Calculated properties

Crystal	Symmetry	Method	Result
SnGa2CdAs4	#121	PET-MAD-S 1.6 (machine-learned potential)	volume of the unit cell 408.5 Å³; number of formula units Z 2
WC-type zirconium monosulfide	-	HISS	volume of the conventional unit cell 35.03 Å³; number of atoms in the cell 2
Ga5P2Sb3	R3m	DFT-PBEsol	conventional cell volume (hexagonal axes) 751.9 Å³; number of formula units Z 3
ordered Hf0.5Zr0.5Se5	#38	PET-OMAD-S+D3(BJ) (machine-learned potential)	volume of the conventional unit cell (24 atoms) 562.5 Å³
ordered Cu3In0.5Ga0.5	#187	DFT-PBEsol	conventional cell volume (8 atoms) 102.7 Å³; volume per atom 12.84 Å³
RuMnSi	#62	DFT-r2SCAN	unit-cell volume 168.1 Å³; number of formula units Z 4
CdBi7O6Cl11	#2	DFT-r2SCAN	unit cell volume 1114 Å³; number of formula units Z 2
Ag2RbFrTe2	#12	SG4	volume of the conventional unit cell (Z = 2) 422.7 Å³
SbRh3	#221	DFT-r2SCAN	unit cell volume (Z = 1) 60.52 Å³
In4SbAsP2	P-42m	PET-OMAD-S (machine-learned potential)	cell volume V 226.0 Å³; number of formula units Z 1
ZrTi6Sn2Si2	R3m	OFR2	unit-cell volume (hexagonal axes) 573.5 Å³; number of formula units Z 3
stannite ZnCu2SiTe4	#121	DFT-PBEsol	volume of the unit cell 415.4 Å³; number of atoms in the cell 16
RbKO2	Pmmn	DFT-r2SCAN	conventional cell volume 163.9 Å³; number of formula units Z 2
alpha-trisilicon tetranitride	-	PET-OMat-S+D3(BJ) (machine-learned potential)	volume of the conventional unit cell (28 atoms) 293.4 Å³; volume per atom 10.48 Å³
Sc2O2S	C2/c	DFT-r2SCAN	conventional cell volume (Z = 4) 278.1 Å³
NbTa2Si3C6	#156	PET-OMAD-S (machine-learned potential)	unit cell volume (Z = 1) 146.5 Å³; volume per atom 12.21 Å³
Cd5S2Se2Te	#160	DFT-r2SCAN	cell volume (hexagonal axes) 685.3 Å³; number of formula units Z 3; volume per atom 22.84 Å³
GeCO4	#5	PET-MAD-S 1.6 (machine-learned potential)	unit cell volume 328.1 Å³; number of atoms in the cell 24; volume per atom 13.67 Å³
AlScRb6O6	#8	DFT-PBE	volume of the unit cell (28 atoms) 604.1 Å³
WTa5	#12	DFT-PBEsol	unit cell volume 207.5 Å³; number of formula units Z 2
Pt7Sb	#225	PET-OMAD-S (machine-learned potential)	cell volume 500.3 Å³; number of formula units Z 4
pyrochlore potassium metatantalate	-	DFT-PBEsol	unit cell volume 1183 Å³; number of atoms in the cell 80
CuZnV3	#107	r2SCAN+SOC	volume of the conventional unit cell (10 atoms) 129.9 Å³
rock-salt potassium iodide	-	revPBE+D3	unit cell volume (Z = 4) 348.6 Å³